formula; symmetry; theory; result
NaHg2F8; C2/m, no. 12; r2SCAN+rVV10; "E_hull 44 meV per atom; E_coh 2.40 eV atom⁻¹; N(E_F) 0.30 per eV per atom; bare linear specific-heat coefficient γ_b 7.8 mJ/(mol K²); ρ 6.09 g/cm3; E_form (SOC) -1.535 eV atom⁻¹"
CaCo4As12; Im-3, no. 204; DFT-r2SCAN; "E_hull 60 meV per atom; E_coh 3.60 eV atom⁻¹; N(E_F) 0.34 per eV per atom; bare linear specific-heat coefficient γ_b 13.8 mJ/(mol K²); ρ 6.81 g/cm3"
Y2Co12Si7; P-6; DFT-r2SCAN; "E_hull 36 meV per atom; E_coh 5.11 eV atom⁻¹; N(E_F) 0.57 per eV per atom; bare linear specific-heat coefficient γ_b 28.1 mJ/(mol K²); ρ 6.94 g/cm3"
ScTaAl; P4/nmm, no. 129; DFT-r2SCAN; "E_hull 95 meV per atom; E_coh 5.44 eV atom⁻¹; N(E_F) 0.50 per eV per atom; bare linear specific-heat coefficient γ_b 3.54 mJ/(mol K²); ρ 6.95 g/cm3; E_form (SOC) -0.242 eV atom⁻¹"
AgMnSnSe4; Imma, no. 74; DFT-r2SCAN; "E_hull 10 meV per atom; E_coh 3.27 eV atom⁻¹; N(E_F) 0.32 per eV per atom; bare linear specific-heat coefficient γ_b 5.25 mJ/(mol K²); ρ 5.83 g/cm3; E_form (SOC) -0.489 eV atom⁻¹"
Rb2AgPdF6; Fm-3m; DFT-r2SCAN; "E_hull 0.0 meV per atom; E_coh 3.51 eV atom⁻¹; N(E_F) 0.14 per eV per atom; bare linear specific-heat coefficient γ_b 3.2 mJ/(mol K²); ρ 5.08 g/cm3"
Sc2IrAu; P4/mmm, no. 123; DFT-r2SCAN; "E_hull 54 meV per atom; E_coh 5.59 eV atom⁻¹; N(E_F) 0.47 per eV per atom; bare linear specific-heat coefficient γ_b 4.44 mJ/(mol K²); ρ 11.11 g/cm3; E_form (SOC) -0.950 eV atom⁻¹"
CaPt2ZnAl; I-4m2; DFT-r2SCAN; "E_hull 35 meV per atom; E_coh 4.63 eV atom⁻¹; N(E_F) 0.35 per eV per atom; bare linear specific-heat coefficient γ_b 4.05 mJ/(mol K²); ρ 9.34 g/cm3; E_form (SOC) -0.902 eV atom⁻¹"
BaSrMgNbO6; F-43m, no. 216; DFT-r2SCAN; "E_hull 94 meV per atom; E_coh 5.83 eV atom⁻¹; N(E_F) 0.38 per eV per atom; bare linear specific-heat coefficient γ_b 9.1 mJ/(mol K²); ρ 5.46 g/cm3"
Rh3Zn5; Cmmm, no. 65; DFT-r2SCAN; "E_hull 3 meV per atom; E_coh 3.39 eV atom⁻¹; N(E_F) 0.25 per eV per atom; bare linear specific-heat coefficient γ_b 4.72 mJ/(mol K²); ρ 9.86 g/cm3"
HfAu5; Cmmm, no. 65; DFT-r2SCAN; "E_hull 92 meV per atom; E_coh 4.18 eV atom⁻¹; N(E_F) 0.41 per eV per atom; bare linear specific-heat coefficient γ_b 5.76 mJ/(mol K²); ρ 17.84 g/cm3; E_form (SOC) -0.285 eV atom⁻¹"
LaAcTh2Sb4; P2/m, no. 10; r2SCAN+rVV10; "E_hull 3 meV per atom; E_coh 5.30 eV atom⁻¹; N(E_F) 0.47 per eV per atom; bare linear specific-heat coefficient γ_b 8.80 mJ/(mol K²); ρ 8.00 g/cm3; E_form (SOC) -1.310 eV atom⁻¹"
Sc10C3Sb4; I4/mmm, no. 139; DFT-r2SCAN; "E_hull 0.0 meV per atom; E_coh 5.25 eV atom⁻¹; N(E_F) 0.71 per eV per atom; bare linear specific-heat coefficient γ_b 28.6 mJ/(mol K²); ρ 4.89 g/cm3; E_form (SOC) -0.935 eV atom⁻¹"
TaCoIr; P6_3/mmc, no. 194; DFT-r2SCAN; "E_hull 1 meV per atom; E_coh 7.04 eV atom⁻¹; N(E_F) 0.58 per eV per atom; bare linear specific-heat coefficient γ_b 4.11 mJ/(mol K²); ρ 17.21 g/cm3; E_form (SOC) -0.444 eV atom⁻¹"
CuAuBi; P-3m1, no. 164; r2SCAN+rVV10; "E_hull 84 meV per atom; E_coh 3.45 eV atom⁻¹; N(E_F) 0.31 per eV per atom; bare linear specific-heat coefficient γ_b 2.22 mJ/(mol K²); ρ 12.61 g/cm3; E_form (SOC) 0.053 eV atom⁻¹"
SnRuSe; P21/c; DFT-r2SCAN; "E_hull 88 meV per atom; E_coh 4.28 eV atom⁻¹; N(E_F) 0.69 per eV per atom; bare linear specific-heat coefficient γ_b 4.86 mJ/(mol K²); ρ 8.13 g/cm3; E_form (SOC) -0.254 eV atom⁻¹"